When Pb(BF4)2 (space group P-3m1) is calculated with r2SCAN+rVV10, the unit cell volume is 146.5 Å³ and the number of formula units Z is 1. We ran r2SCAN+U on SrCoO2F (space group Pmmm) and found that its unit cell volume is 59.40 Å³, its number of formula units Z is 1 and its volume per atom is 11.88 Å³. When K2Ag4Se3 (space group C2/m) is calculated with DFT (r2SCAN), the unit cell volume is 903.2 Å³ and the number of atoms in the cell is 36. We ran DFT (LDA) on La3Ge (space group Pm-3m) and found that its unit-cell volume is 107.4 Å³, its number of formula units Z is 1 and its volume per atom is 26.86 Å³. When N3SO2F (space group P212121) is calculated with r2SCAN+rVV10, the cell volume V (Z = 4) is 401.2 Å³. When CaNi2Si (space group P6_3/mmc) is calculated with PET-OMat-S (machine-learned potential), the volume of the unit cell is 134.8 Å³ and the number of formula units Z is 2. When Ca2Cr2O5 (space group Ima2) is calculated with r2SCAN+U, the volume of the conventional unit cell (Z = 4) is 440.6 Å³. We ran DFT (r2SCAN) on AgCu2O4 (space group P-1) and found that its volume of the unit cell (7 atoms) is 86.45 Å³.